Simulation summary

formula; space group; case; functional; result
Rb2Ni3RhF12; R-3m; -; r2SCAN+U; "volume magnetization μ0M 0.22 T; spin polarisation P(EF) 100 %"
FeCo3Si2; C2/m, #12; C2/m-type order, 41% pairs of dissimilar atoms; HSE06; computed bandgap 0.00 eV
Ca3PdSi3; Cmcm, #63; -; r2SCAN; "reflectivity (450 nm) 46 %; reflectivity (550 nm) 50 %; reflectivity (633 nm) 49 %; reflectivity (650 nm) 50 %"
Hf2IrPtSnBi; Pmm2; -; r2SCAN; "G 67 GPa; Young modulus 175 GPa"
La6AsP3Se2; C2/m, #12; -; r2SCAN+rVV10; "G 45.1 GPa; Young modulus 113 GPa; Poisson ratio (ν) 0.26; density 5.72 g/cm3; bulk modulus 77.1 GPa; A^U 1.1"
AgZn2Ga; Imm2, #44; -; r2SCAN; "occupation n_4p per Ga atom 2.9; DOS-weighted average of E − EF over occupied Ga 4p states -4.23 eV"
AuInSn; P4_2/mmc, #131; -; r2SCAN; "G 16.9 GPa; Young modulus 47.1 GPa; Poisson ratio (ν) 0.39; density 9.74 g/cm3; bulk modulus 71.5 GPa; A^U 0.09"
Cr4AlB6; Cmmm, #65; -; r2SCAN; "vibrational free energy F_vib at T = 50 K 91 meV/atom; vibrational free energy F_vib at T = 100 K 91 meV/atom; vibrational free energy F_vib at T = 200 K 87 meV/atom; vibrational free energy F_vib at T = 298 K 77 meV/atom; vibrational free energy F_vib at T = 600 K 17 meV/atom; vibrational free energy F_vib at T = 1000 K -116 meV/atom"